crystal; space group; system; theory; remark; result
chromium iron boride CrFe3B2; Fmm2; -; r²SCAN; -; ρ 7.27 g/cc
marcasite-type RuP2; Pnnm; -; r2SCAN + SOC; The undoped crystal's own electrons and holes change the coefficient by 10 μV/K or more up to 10¹⁸ per cm³ at 600 K and up to 10¹⁹ at 900 K, and the second set's often at heavier doping and lower temperature too. Those values hang on the gap, and on giving electrons and holes the same relaxation time. r2SCAN usually makes a gap too narrow. HSE06 gives these bands a gap of 1.05 eV; "thermoelectric power of the undoped crystal parallel to the c axis at 300 K 422 μV/K; thermoelectric power of the undoped crystal parallel to the c axis at 600 K 158 μV/K; thermoelectric power of the undoped crystal parallel to the c axis at 900 K 29 μV/K"
ordered Zr0.8Ti0.2; Ibam; -; r²SCAN; -; ΔE_f 0.08 eV atom⁻¹
Al3AgAs2Te2; P-4m2; -; r2SCAN+rVV10 shifted to the HSE06 gap; -; "theoretical onset energy in excess of the band gap E_g 0.49 eV; photon energy at which the direct absorption coefficient reaches 10 μm⁻¹ 3.37 eV; direct contribution to the absorption coefficient at 589 nm 1.3 per μm; photovoltaic efficiency limit of a 0.5 μm film from direct optical transitions 17.4 %"
ZrV2B4; Immm; -; r²SCAN; -; "nearest-neighbour B–B distance 1.80 Å; minimum V–B interatomic distance 2.27 Å; minimum Zr–B interatomic distance 2.44 Å"
Sr3(BO3)2; R-3c; -; r²SCAN; -; "modulus of elasticity in shear 21 GPa; E 57 GPa"
LuSeO3F; P21/m; holes; HSE06 + SOC; -; "Seebeck coefficient at 600 K and a carrier concentration of 1e+18 cm⁻³ 755 μV/K; Seebeck coefficient at 600 K and a carrier concentration of 1e+19 cm⁻³ 557 μV/K; Seebeck coefficient at 600 K and a carrier concentration of 1e+20 cm⁻³ 359 μV/K; Seebeck coefficient at 600 K and a carrier concentration of 1e+21 cm⁻³ 164 μV/K"
cesium protactinium uranium oxide Cs4Pa3UO12; Im-3m; -; r²SCAN; -; "n(Cs 5p) per atom summed over filled states 5.9; occupied Cs 5p band center relative to the valence band maximum -7.64 eV; n(Pa 6d) per atom summed over filled states 1.6; occupied Pa 6d band center relative to the valence band maximum -4.28 eV; n(Pa 5f) per atom summed over filled states 1.5; occupied Pa 5f band center relative to the valence band maximum -3.01 eV"
TeSe5; C2; -; r2SCAN+rVV10; -; "vibrational free energy at 50 K 21 meV per atom; vibrational free energy at 100 K 14 meV per atom; vibrational free energy at 200 K -13 meV per atom; vibrational free energy at 298 K -52 meV per atom; vibrational free energy at 600 K -215 meV per atom; vibrational free energy at 1000 K -492 meV per atom"
intermetallic EuGaAl3; I4mm; -; r²SCAN; -; "average QTAIM charge of Eu 1.24 e; average QTAIM charge of Ga -2.10 e; average QTAIM charge of Al 0.29 e"
ordered In0.25Al0.75N; Cm; Mn_{In}, chemical potential limit: equilibrium with host decomposition phases; r2SCAN with HSE06 band edges; -; "charge-state +2 formation energy (E_F at the VB maximum) -2.06 eV; charge-state -1 formation energy (E_F at the VB maximum) 2.80 eV"
SrRuSbO6; P312; -; r²SCAN; -; "average Bader volume per Sr atom 17.8 Å^3; average Bader volume per Ru atom 10.0 Å^3; average Bader volume per Sb atom 9.2 Å^3; average Bader volume per O atom 15.2 Å^3"
intermetallic ScVRu2; Fm-3m; -; r²SCAN; -; ΔE_f -0.50 eV atom⁻¹
sodium palladium hydride Na2PdH4; I4/mmm; -; r²SCAN; -; "modulus of elasticity in shear 12.7 GPa; E 32.3 GPa; lateral contraction ratio ν 0.27; ρ 2.87 g/cc; bulk modulus 23.8 GPa; A^U 1.1"
manganese titanium oxide MnTi2O4; I41/a; -; HSE; -; "magnitude of the largest Mn magnetic moment within atomic spheres 4.08 Bohr magnetons; magnitude of the largest Ti magnetic moment within atomic spheres 0.67 Bohr magnetons"
CsLaMgTe3; Cmcm; -; r²SCAN; -; theoretical bandgap energy 2.32 eV